PET-OMAD-S (machine-learned potential) predicts that PtPdIn [C2/m] has a unit-cell volume of 195.4 Å³ and a number of formula units Z of 4. r²SCAN gives hexagonal Na5Pu3O12 [P-62m, no. 189] a unit-cell volume of 272.8 Å³ and a number of atoms in the cell of 20. r²SCAN gives monoclinic LaMgZn11 [C2/m, no. 12] a unit-cell volume of 423.5 Å³, a number of atoms in the cell of 26 and a volume per atom of 16.29 Å³. HSE gives orthorhombic YCuMgSeS2 [Cmcm, no. 63] a cell volume (Z = 4) of 469.4 Å³ and a volume per atom of 19.56 Å³. SevenNet-0 (machine-learned potential) gives cubic Be4Se3O [P-43m, no. 215] a cell volume (Z = 1) of 114.2 Å³. GGA-PBEsol gives tetragonal ScZr3Cu4 [P4/mmm, no. 123] a volume of the unit cell (8 atoms) of 133.7 Å³. PET-OMat-S (machine-learned potential) predicts that cubic Fe5Al3 [Im-3m, no. 229] has a unit cell volume of 186.2 Å³, a number of formula units Z of 2 and a volume per atom of 11.64 Å³. GGA-PBEsol predicts that Ba5Ca [Amm2] has a volume of the conventional unit cell of 652.2 Å³, a number of atoms in the cell of 12 and a volume per atom of 54.35 Å³. r²SCAN predicts that cubic Hf3CSb [Pm-3m, no. 221] has a conventional cell volume (Z = 1) of 91.40 Å³. GGA-PBE gives orthorhombic Ta3Cr3Ga2 [Pmm2, no. 25] a unit cell volume of 121.1 Å³ and a number of atoms in the cell of 8. GFN1-xTB (tight binding) predicts that trigonal Sn7Ge4Pb [P3m1, no. 156] has a cell volume (Z = 1) of 369.6 Å³ and a volume per atom of 30.80 Å³. SOGGA gives monoclinic Si4GeSn3 [P2, no. 3] a conventional cell volume of 200.1 Å³, a number of formula units Z of 1 and a volume per atom of 25.01 Å³. GGA-PBEsol gives tetragonal cesium tetrabromomanganate(II) (Cs2MnBr4) [I4/mmm, no. 139] (remark: not the ground state) a volume of the unit cell (Z = 2) of 496.4 Å³ and a volume per atom of 35.45 Å³. r²SCAN predicts that VAlO3 [R-3] has a cell volume V (hexagonal axes) of 278.5 Å³ and a number of atoms in the cell of 30. r²SCAN predicts that SrLa3AlN3 [I4mm] has a volume of the conventional unit cell (Z = 2) of 340.0 Å³ and a volume per atom of 21.25 Å³. r²SCAN gives orthorhombic Cu6Zn6In [Immm, no. 71] a cell volume V of 353.6 Å³ and a number of formula units Z of 2. HISS gives monoclinic Hg2Sn2As3Sb [C2, no. 5] a unit cell volume of 468.7 Å³ and a number of formula units Z of 2. GGA-PBE gives hexagonal NbSiC2 [P63mc, no. 186] a volume of the conventional unit cell of 99.40 Å³ and a number of atoms in the cell of 8. BLYP gives rhombohedral CaYB2O6 [R-3, no. 148] a unit cell volume (hexagonal axes, Z = 3) of 388.3 Å³. PET-MAD-S 1.6 (machine-learned potential) gives WC-type NbN [P-6m2] a unit cell volume (Z = 1) of 21.92 Å³. r²SCAN gives monoclinic magnesium scandium sulfide (MgSc2S4) [Cm, no. 8] a unit cell volume (Z = 4) of 534.5 Å³. r²SCAN+rVV10 gives PbZr3Si4O16 [C222] a volume of the conventional unit cell (Z = 2) of 529.9 Å³. r²SCAN+rVV10 gives orthorhombic MgZn3S2Se2 [Amm2, no. 38] a volume of the unit cell of 346.5 Å³, a number of formula units Z of 2 and a volume per atom of 21.66 Å³. r²SCAN gives monoclinic Tl2Ag2TeS4 [C2/m, no. 12] a unit cell volume (18 atoms) of 432.5 Å³.